Task: estimate the r2SCAN result for hexagonal CoMo$_3$Rh$_2$ (space group P$\bar{6}$m2).
Answer: lowest optical-branch frequency at the BZ center (negative for an imaginary mode) 66.17 cm-1

Task: estimate the HSE06 result for tetragonal N$_4$VZr$_4$ (space group I4/m).
Answer: computed band gap 0.00 eV

Task: estimate the r2SCAN result for RbK2In3F12 (space group R-3m).
Answer: E$_{hull}$ 46 meV per atom, cohesive energy (E$_{coh}$) 4.02 eV per atom and D$_{calc}$ 3.66 g/cm^3

Q: What does r2SCAN give for Ti6IrCu (space group I4/mmm)?
A: The spectral width of the hyperbolic regime is 0.00 eV and the average imaginary part of the interband relative permittivity (800–2500 nm) is 52.